DFT results

With r2SCAN, we obtain for KBa2Ag6 (P6/mmm) a density of 6.00 g/cc, an energy above the lowest-energy combination of other phases of 42 meV atom⁻¹, an atomisation energy per atom of 2.62 eV/atom and a DOS at the Fermi level of 0.26 per eV per atom.

Calculations on K4SrSi3O9 (Ama2, no. 40) with r2SCAN yield a density of 3.01 g/cc, an energy above the lowest-energy combination of other phases of -14 meV atom⁻¹ and an atomisation energy per atom of 5.40 eV/atom.

With r2SCAN+rVV10, we obtain for TlCuTe (P63/mmc) a density of 8.07 g/cc, an energy above the lowest-energy combination of other phases of 44 meV atom⁻¹, an atomisation energy per atom of 3.17 eV/atom and a DOS at the Fermi level of 0.01 per eV per atom.

With r2SCAN, we obtain for Cs2NaLiSe4 (I-42m, no. 121) a density of 3.64 g/cc, an energy above the lowest-energy combination of other phases of 124 meV atom⁻¹ and an atomisation energy per atom of 2.77 eV/atom.